First-principles data

Formula  Symmetry  Theory  Remark  Result
Zr3Mo2Si3  P63/mcm  DFT (PBEsol)  -  volume of the unit cell 266.0 Å³; number of atoms in the cell 16; volume per atom 16.63 Å³
Cs$_2$RbTlCl$_4$  I4/mmm, #139  DFT (r2SCAN)  -  volume of the conventional unit cell (Z = 2) 624.4 Å³; volume per atom 39.03 Å³
Cs$_4$CrP$_3$  I4/m, #87  r2SCAN+rVV10  -  cell volume 1098 Å³; number of atoms in the cell 32
A-type Y$_2$O$_3$  -  SevenNet-0 (machine-learned potential)  -  volume of the unit cell (Z = 1) 69.57 Å³
PtZn$_3$SiS$_2$  R-3m, #166  DFT (PBEsol)  -  unit cell volume (hexagonal axes, Z = 3) 352.5 Å³
Pb$_2$LaO$_3$I  P4/nmm, #129  HSE06+D3  -  cell volume (Z = 2) 296.9 Å³
Ba$_3$Nb$_2$O$_6$N  I4/mmm, #139  DFT (r2SCAN)  -  unit-cell volume 364.1 Å³; number of formula units Z 2; volume per atom 15.17 Å³
Lu$_2$VMoO$_7$  Imma, #74  r2SCAN+U  -  volume of the conventional unit cell 508.6 Å³; number of atoms in the cell 44; volume per atom 11.56 Å³
SnBrF$_3$  P4/nmm, #129  rev-vdW-DF2  -  unit cell volume 198.9 Å³; number of atoms in the cell 10; volume per atom 19.89 Å³
Mg$_2$MnCdSeTe$_3$  Pm, #6  hybrid DFT (HSE06)  not the ground state  unit-cell volume 255.9 Å³; number of formula units Z 1; volume per atom 31.99 Å³
K14Pb17O24  P1  DFT (r2SCAN)  -  cell volume 1208 Å³; number of formula units Z 1
SnC$_6$Si  I-4, #82  DFT (r2SCAN)  -  volume of the unit cell (16 atoms) 142.3 Å³
(S$_4$)(S$_6$)(As$_4$O$_6$)$_2$  Cm, #8  HSE06+D3  -  volume of the conventional unit cell (60 atoms) 1217 Å³
Bi8Ga14HfRuO36  P2  r2SCANh  -  volume of the unit cell 793.2 Å³; number of formula units Z 1
HfZr2N4  C2/m  DFT (r2SCAN)  -  unit cell volume 187.6 Å³; number of atoms in the cell 14; volume per atom 13.40 Å³
FrBa2F5  I4/mmm  hybrid DFT (HSE06)  -  unit cell volume 383.3 Å³; number of atoms in the cell 16; volume per atom 23.96 Å³
HfTa$_2$C$_2$  Immm, #71  r2SCAN+D3(BJ)+SOC  -  unit cell volume (10 atoms) 135.0 Å³
Sc3IrSi3  C2/m  DFT (r2SCAN)  -  unit cell volume (28 atoms) 486.6 Å³
Mo2CSi  R-3m  DFT (PBE)  -  cell volume V (hexagonal axes) 156.0 Å³; number of atoms in the cell 12
CuPtSb  F-43m, #216  SevenNet-l3i5 (machine-learned potential)  -  unit-cell volume 228.4 Å³; number of formula units Z 4
GdScN$_2$  R-3m, #166  DFT (PBE)  -  conventional cell volume (hexagonal axes, Z = 3) 161.3 Å³; volume per atom 13.44 Å³
MnFe3B4  Pmm2  DFT (PBEsol)  -  unit cell volume (Z = 1) 62.50 Å³; volume per atom 7.812 Å³
LN-type ZnSnO$_3$  -  DFT (r2SCAN)  -  volume of the conventional unit cell (hexagonal axes, 30 atoms) 335.8 Å³
Ti$_3$TaC$_4$  I4/mmm, #139  DFT (PBE)  -  cell volume V (Z = 2) 167.2 Å³
Pt2Mo-type MoNi$_2$  -  HISS  -  volume of the unit cell (Z = 2) 70.32 Å³
LaPtPd$_2$Ga$_2$  Cmmm, #65  DFT (PBEsol)  -  volume of the conventional unit cell 214.5 Å³; number of atoms in the cell 12
NbRhCu$_4$  F-43m, #216  HSE12  -  cell volume (24 atoms) 305.6 Å³; volume per atom 12.73 Å³
Nb$_4$NiP  P4/mcc, #124  DFT (r2SCAN)  -  volume of the conventional unit cell 187.2 Å³; number of formula units Z 2
TaCo$_2$Te$_3$  P2$_1$/m, #11  rev-vdW-DF2  -  unit-cell volume (Z = 2) 268.0 Å³
CoGaGe$_2$  R-3m, #166  DFT (r2SCAN)  -  conventional cell volume (hexagonal axes) 798.2 Å³; number of formula units Z 12; volume per atom 16.63 Å³
La$_6$CoGe$_2$S$_{14}$  P3, #143  DFT (r2SCAN)  -  volume of the conventional unit cell (Z = 1) 542.6 Å³; volume per atom 23.59 Å³
In6As5N  P31m  DFT (PBEsol)  -  cell volume V 306.7 Å³; number of formula units Z 1; volume per atom 25.55 Å³